- V3Ta2Si3 (Ibam): r2SCAN unit cell volume (Z = 4) 450.2 Å³
- CSi3 (P3m1): HSE06 unit cell volume 176.2 Å³, number of formula units Z 3
- Sn3Si2 (R-3m): HSE06 unit cell volume (hexagonal axes) 857.5 Å³, number of formula units Z 6
- HgCdSTe (P3m1): SevenNet-0+D3(BJ) (machine-learned potential) unit cell volume 120.9 Å³, number of formula units Z 1
- Sc2GeSb (R-3m): OFR2 volume of the conventional unit cell (hexagonal axes) 271.0 Å³, number of atoms in the cell 12, volume per atom 22.58 Å³
- SrWO4 (P2/c): LDA unit cell volume 159.9 Å³, number of atoms in the cell 12
- Al8N2AsP3Sb2 (C2): r2SCAN volume of the conventional unit cell 614.8 Å³, number of atoms in the cell 32
- SrSO4 (P6422): r2SCAN conventional cell volume (Z = 3) 302.2 Å³, volume per atom 16.79 Å³
- BaZrO3 (R-3c): HSE06 (remark: doubtful) cell volume (hexagonal axes) 442.0 Å³, number of atoms in the cell 30
- Al4MgSr (F-43m): MACE-MPA-0 (machine-learned potential) conventional cell volume (24 atoms) 510.4 Å³
- HgMg3STe3 (Amm2): vdW-DF2 unit-cell volume 543.9 Å³, number of formula units Z 2
- In3GaBi4 (P-43m): r2SCAN+rVV10 unit cell volume (8 atoms) 259.3 Å³
- BiSb3Se2Te4 (Cm): PBE+D3(BJ) unit cell volume 600.6 Å³, number of atoms in the cell 20, volume per atom 30.03 Å³
- SnCrO4 (P213): PBEsol cell volume 340.5 Å³, number of formula units Z 4, volume per atom 14.19 Å³
- CuBa2 (Amm2): PBEsol unit cell volume 241.6 Å³, number of formula units Z 2
- YLuO3 (P3m1): revPBE volume of the unit cell (Z = 1) 66.90 Å³
- Ni4Mn3Ge (P4/mmm): r2SCAN conventional cell volume 98.24 Å³, number of formula units Z 1, volume per atom 12.28 Å³
- Mn2SiGe (P21): SevenNet-l3i5 (machine-learned potential) unit cell volume 99.56 Å³, number of atoms in the cell 8
- PdBa2Se (R-3m): r2SCAN cell volume V (hexagonal axes) 428.0 Å³, number of formula units Z 3, volume per atom 35.67 Å³
- half-Heusler IrZrAs: PET-OMat-S (machine-learned potential) conventional cell volume 234.1 Å³, number of formula units Z 4, volume per atom 19.51 Å³
- In2TeSe (P3m1): rev-vdW-DF2 unit-cell volume 526.3 Å³, number of atoms in the cell 16, volume per atom 32.89 Å³
- beta-Zr (Im-3m): r2SCAN volume of the unit cell 45.82 Å³, number of atoms in the cell 2
- RuBiO3 (R3c): r2SCAN unit cell volume (hexagonal axes) 363.3 Å³, number of formula units Z 6, volume per atom 12.11 Å³
- NiFe2Mn (P4mm): r2SCAN unit cell volume (4 atoms) 48.21 Å³, volume per atom 12.05 Å³